Simulation summary

DFT-HSE06 gives Rb3NpPu3S8 (space group R-3m) a calculated band gap of 1.8 eV.
DFT-HSE06 predicts that Cs2V4O9 (space group P4_2/m) has a calculated band gap of 3.8 eV.